At the r²SCAN level, Ta3Si [Pnma] shows a lightness in the CIE L*a*b* color space of 78, a CIE 1976 a* coordinate of -1, a color parameter b* of 2 and a C* value in CIELAB color space of 2.

According to r²SCAN, Cs2FI [#166] has a net magnetic moment μ of 0.00 μB per atom.

At the HSE06 level, CHf2Ru6 [#225] shows a computed VBM–CBM gap of 0.00 eV.

According to DD-r2SCANH, Br2Fr2K2O [#139] has a computed VBM–CBM gap of 3.78 eV.

According to r²SCAN, Al4LaRhSi2 [#123] has a principal component of the electric field gradient at the aluminum site of 3.14 ×10²¹ V/m², an Al quadrupolar asymmetry parameter ηQ of 0.80, an absolute value of eQV_zz/h at the aluminum nucleus of 11.1 MHz, a maximum aluminum nuclear quadrupole resonance (NQR) frequency of 3.04 MHz, a principal component of the electric field gradient at the silicon site of 0.66 ×10²¹ V/m² and a Si quadrupolar asymmetry parameter ηQ of 0.00.

According to an estimate of Ce³⁺'s light (r2SCAN+U ΔSCF and a learned potential's force constants), CaCs2F4 [#139] has an estimated Stokes shift for trivalent cerium of 0.26 eV and an estimated bandwidth of each component of the Ce³⁺ emission doublet at room temperature of 206 meV.

According to r2SCAN+U, Yb2CoRhO6 [C2/m] has a NN Co–O separation of 1.89 Å, a NN Rh–O separation of 2.01 Å and a NN Yb–O separation of 2.21 Å.

At the r2SCAN shifted to the HSE06 gap level, B5CaLaO10 [#14] shows an energy at which direct absorption first reaches 1 per micrometre of 7.41 eV, a computed onset–gap separation (E_onset − E_gap) of 0.11 eV, an energy at which direct absorption first reaches 10 per micrometre of 8.00 eV, a direct contribution to the absorption coefficient at 589 nm of 0.00 per μm and an ideal PCE at 0.5 μm absorber thickness (direct transitions only) of 0.0 %.

According to r²SCAN, IrPd5Zr6 [#71] has a NN Zr–Pd separation of 2.79 Å and a NN Zr–Ir separation of 2.80 Å.

According to r2SCAN+rVV10, PbS2Sr [#123] has a computed smallest direct gap of 1.13 eV and a computed energy gap including spin-orbit interaction of 0.41 eV.

At the r2SCAN+SOC level, C7H7NO6Sr [#2] shows a r2SCAN+SOC band gap of 3.68 eV.

At the r²SCAN level, La2Rh3RuSb4 [#115] shows an electronic density of states at the Fermi level N(EF) of 0.59 per eV per atom.

According to r²SCAN, CaO6SbTa [#163] (300 K) has a median group velocity of heat-carrying phonons along the direction of highest thermal conductivity of 2.5 km s⁻¹ and a κ-weighted median phonon lifetime for transport along the most conductive direction of 12 ps.

At the r²SCAN level, SrCuSn3 [Cmcm] shows a principal component of the electric field gradient at the strontium site of -1.40 ×10²¹ V/m², a Sr quadrupolar asymmetry parameter ηQ of 0.48, an absolute value of eQV_zz/h at the strontium nucleus of 10.3 MHz, a maximum strontium nuclear quadrupole resonance (NQR) frequency of 1.69 MHz, a principal component of the electric field gradient at the copper site of -1.90 ×10²¹ V/m² and a Cu quadrupolar asymmetry parameter ηQ of 0.09.

At the r²SCAN level, AsEuSc [#139] shows a NN Sc–As separation of 2.87 Å and a NN Eu–As separation of 3.19 Å.

At the HSE06 level, the (110) AlF5Mg surface [#71] (top layer a half layer of F, then F and MgAlF2, from the bulk band edges) shows a surface IP of 11.26 eV.

At the GW (G₀W₀@r2SCAN) level, Ag3KSe2 [#12] shows a Z(VBM) of 0.72 and a quasiparticle weight at the conduction band minimum of 0.75.

At the HSE06+SOC level, holes in PbSnTe2 [P4/mmm] shows a S at carrier concentration 1e+18 cm⁻³ and T = 900 K of 27 μV/K, a S at carrier concentration 1e+19 cm⁻³ and T = 900 K of 60 μV/K, a S at carrier concentration 1e+20 cm⁻³ and T = 900 K of 168 μV/K and a S at carrier concentration 1e+21 cm⁻³ and T = 900 K of 101 μV/K.

According to r2SCAN+rVV10, Ga2Mg2Se5 [#164] (600 K) has a cutoff frequency for 50% of the phonon heat transport of 54 cm-1 and a cutoff frequency for 90% of the phonon heat transport of 101 cm-1.

According to PBEsol+DMFT, MoFe4Rh [F-43m] has a largest local d moment surviving at long times in the paramagnet of 1.319 μB, a highest instantaneous on-site magnetic moment of the d electrons of 2.169 μB and a quasiparticle mass enhancement factor m*/mb of 2.924.

At the r²SCAN level, KBaCuH4 [P21/m] shows an electron density-of-states effective mass of 1.8 mₑ, a conduction-band effective DOS at room temperature of 6.1e+19 cm⁻³, an energy separation to the next conduction band of 0.00 eV, an effective mass of holes of 2.4 mₑ, a hole density-of-states effective mass of 3.6 mₑ and an effective density of states in the valence band at room temperature of 1.7e+20 cm⁻³.

According to r²SCAN, Bi2CdO6Rh [#146] has a 4d orbital population per Rh atom (occupied states) of 7.1, a rhodium 4d band centre (filled states only, Fermi level at zero) of -2.99 eV, a 2p orbital population per O atom (occupied states) of 5.0 and an oxygen 2p band centre (filled states only, Fermi level at zero) of -3.69 eV.

According to r2SCAN+rVV10, C16H15ClN2O2S [P-1] has a cell volume per atom of 9.8 Å^3/atom.

At the r²SCAN level, HfN6Sc2Zr3 [#12] shows a single-crystal elastic constant C44 of 188 GPa, a single-crystal elastic constant C55 of 187 GPa, a single-crystal elastic constant C66 of 175 GPa, a single-crystal elastic constant C15 of -21.3 GPa, a single-crystal elastic constant C25 of 20.9 GPa and a single-crystal elastic constant C35 of -0.6 GPa.

According to HSE06, KTaSBr4 [C2] has a computed VBM–CBM gap of 2.87 eV.

According to r²SCAN, Ca2MgRh4Sb3 [#115] has a cell volume per atom of 20.6 Å^3/atom.

According to r²SCAN, AgAl(SO4)2 [C2/m] has a high-frequency dielectric constant of 2.68, a lattice contribution to the permittivity ε_latt of 4.85, a refractive index of 1.64, a birefringence magnitude of 0.024, an electronic zero-frequency reflectivity R(0) of 0.058 and an electronic polarizability of 12.4 Å³ per formula unit.

According to PET-OMAD-S (machine-learned potential), AsAuSe2Y4 [#10] has a cell volume per atom of 23.7 Å^3/atom.

According to HSE06+SOC, holes in calcium hexafluoroarsenate (Ca(AsF6)2) [#115] (remark: The holes are so heavy that they may hop rather than move in bands, which the calculation assumes) has a S at carrier concentration 1e+18 cm⁻³ and T = 300 K of 775 μV/K, a S at carrier concentration 1e+19 cm⁻³ and T = 300 K of 577 μV/K, a S at carrier concentration 1e+20 cm⁻³ and T = 300 K of 379 μV/K and a S at carrier concentration 1e+21 cm⁻³ and T = 300 K of 187 μV/K.

At the r²SCAN level, a random alloy of AuAl0.476In1.524 [Fm-3m] shows a ⟨dNN(Au–Al)⟩ of 2.68 Å and a ⟨dNN(Au–In)⟩ of 2.82 Å.

According to r²SCAN, CuNi3Zn2 [#123] has a volume-normalized absorption cross section of a small nanosphere in water (400–700 nm) of 25 μm²/μm³ and a volume-normalized absorption cross section of a small nanosphere in water (700–1350 nm) of 4.4 μm²/μm³.

At the r²SCAN level, SmSF [P4/nmm] shows a wavenumber of the most intense Raman band of 273 cm-1, a % of total integrated Raman intensity in the dominant peak of 41, a Raman scattering efficiency S of the strongest mode of 170 ×10⁻⁹ per cm per sr, a summed Raman efficiency ΣS_i (all peaks) of 420 ×10⁻⁹ per cm per sr and an average electronic permittivity εel of 5.37.